Calculated properties

Task: estimate the PBEsol result for monoclinic iron cobalt boride (FeCoB2) in P21/m.
Answer: unit cell volume 61.48 Å³ and number of atoms in the cell 8

Task: estimate the PBEsol result for cubic rhodium phosphide (Rh2P) in Fm-3m.
Answer: volume of the unit cell 164.8 Å³ and number of atoms in the cell 12

Q: What does HSE06 give for orthorhombic lead carbide (Pb7C3) in Imm2?
A: The volume of the unit cell (20 atoms) is 518.1 Å³.

Task: estimate the LDA result for rhombohedral Cs2PbS2O8 in R-3m.
Answer: unit-cell volume (hexagonal axes) 601.0 Å³ and number of formula units Z 3

Q: What does PET-OMAD-S (machine-learned potential) give for orthorhombic Ta2Si3Ge in Amm2?
A: The volume of the unit cell is 177.4 Å³, the number of formula units Z is 2 and the volume per atom is 14.78 Å³.

Q: What does WC give for tetragonal yttrium scandium nitride (YScN2) in P4/mmm?
A: The unit-cell volume is 51.52 Å³, the number of atoms in the cell is 4 and the volume per atom is 12.88 Å³.

Q: What does r2SCAN+U give for Fr2Rb2V3F10 in C2/m?
A: The volume of the unit cell (34 atoms) is 625.9 Å³.

Q: What does PBEsol give for cubic titanium iron bismuth antimonide (Ti2Fe3BiSb) in Fd-3m?
A: The unit cell volume is 1716 Å³ and the number of atoms in the cell is 112.

Q: What does HSE06 give for trigonal Sc6AsN5 in P31m?
A: The unit-cell volume (12 atoms) is 190.2 Å³.

Q: What does SevenNet-l3i5 (machine-learned potential) give for trigonal B2AlAsSb2 in P3m1?
A: The unit cell volume is 118.5 Å³, the number of atoms in the cell is 6 and the volume per atom is 19.74 Å³.

Q: What does PET-MAD-S 1.6 (machine-learned potential) give for tetragonal SrCdPF in P4/nmm?
A: The volume of the unit cell is 161.9 Å³ and the number of atoms in the cell is 8.

Q: What does r2SCAN give for Li3Nb2VO6 in Cmcm?
A: The cell volume is 435.4 Å³, the number of atoms in the cell is 48 and the volume per atom is 9.070 Å³.

Task: estimate the revPBE result for Mg2MoN2F in P-6m2.
Answer: volume of the conventional unit cell 71.19 Å³ and number of formula units Z 1

Task: estimate the r2SCAN+rVV10 result for SrCaTeSe in Pmmn.
Answer: unit cell volume (8 atoms) 249.1 Å³

Q: What does SevenNet-l3i5 (machine-learned potential) give for monoclinic scandium yttrium oxide (ScYO3) in C2/m?
A: The unit cell volume is 278.1 Å³ and the number of formula units Z is 4.

Task: estimate the PBEsol result for tetragonal LiCu2SbSe4 in I-42m.
Answer: unit cell volume (Z = 2) 369.7 Å³

Q: What does r2SCAN+rVV10 give for Li3Ir3In2 in P-4m2?
A: The conventional cell volume (Z = 1) is 118.5 Å³ and the volume per atom is 14.81 Å³.

Q: What does PBE give for In3Au2CuSn6 in P-3m1?
A: The cell volume is 318.8 Å³ and the number of atoms in the cell is 12.

Q: What does MS0 give for monoclinic Mg2SiGeO6 in C2/m?
A: The unit-cell volume is 172.2 Å³ and the number of formula units Z is 2.

Task: estimate the MACE-MPA-0 (machine-learned potential) result for cubic Ti-Nb-Mo compound TiNbMo2 in Fm-3m.
Answer: conventional cell volume 264.9 Å³ and number of atoms in the cell 16

Task: estimate the PBEsol result for HfTiSnSiO8 in I-4m2.
Answer: conventional cell volume 271.9 Å³ and number of formula units Z 2

Q: What does rev-vdW-DF2 give for rhombohedral Ti2NCl2 in R-3m?
A: The volume of the unit cell (hexagonal axes, Z = 3) is 227.4 Å³ and the volume per atom is 15.16 Å³.

Q: What does r2SCAN give for cubic Sc3BSb in Pm-3m?
A: The volume of the conventional unit cell is 99.15 Å³, the number of atoms in the cell is 5 and the volume per atom is 19.83 Å³.

Task: estimate the PBEsol result for CsPbI2Br in Pmmm.
Answer: unit cell volume (Z = 1) 218.5 Å³